Task: estimate the HSE06 result for monoclinic Ba₂CuMgFe₂F₁₄ (C2/c, monoclinic).
Answer: sizes of the largest moments within atomic spheres (Fe) 4.10 μB, sizes of the largest moments within atomic spheres (Cu) 0.82 μB and sizes of the largest moments within atomic spheres (F) 0.10 μB

Task: estimate the HSE06 result for tetragonal K₄Ni₃F₁₀ (I4/mmm, tetragonal).
Answer: sizes of the largest moments within atomic spheres (Ni) 1.75 μB

Q: What does HSE06 give for Ag3Br2Cl4 (C2/m)?
A: The sizes of the largest moments within atomic spheres (Ag) is 0.37 μB and the sizes of the largest moments within atomic spheres (Cl) is 0.12 μB.

Q: What does HSE06 give for MgMnO(AsO4) (P212121)?
A: The sizes of the largest moments within atomic spheres (Mn) is 3.30 μB.

Task: estimate the HSE06 result for monoclinic Ac₂CuCoO₆ (C2/m, monoclinic).
Answer: sizes of the largest moments within atomic spheres (Co) 2.91 μB and sizes of the largest moments within atomic spheres (Cu) 1.00 μB

Task: estimate the HSE06 result for monoclinic ZnPtF₅ (C2/c, monoclinic).
Answer: sizes of the largest moments within atomic spheres (Pt) 0.50 μB

Task: estimate the HSE06 result for cubic Cs₂TlVBr₆ (Fm3̄m, cubic).
Answer: sizes of the largest moments within atomic spheres (V) 1.85 μB

Task: estimate the HSE06 result for monoclinic CoO₂ (C2/m, monoclinic).
Answer: sizes of the largest moments within atomic spheres (Co) 1.03 μB

Task: estimate the HSE06 result for monoclinic TlFe₂PdCl₈ (C2/m, monoclinic).
Answer: sizes of the largest moments within atomic spheres (Fe) 3.89 μB, sizes of the largest moments within atomic spheres (Pd) 0.58 μB and sizes of the largest moments within atomic spheres (Cl) 0.15 μB

Q: What does HSE06 give for trigonal K₃V₃O₈ (P3̄m1, trigonal)?
A: The sizes of the largest moments within atomic spheres (V) is 1.51 μB.

Task: estimate the HSE06 result for monoclinic KHgMnBr₅ (C2/c, monoclinic).
Answer: sizes of the largest moments within atomic spheres (Mn) 4.42 μB

Task: estimate the HSE06 result for monoclinic KBiCuBr₆ (C2, monoclinic).
Answer: sizes of the largest moments within atomic spheres (Cu) 0.59 μB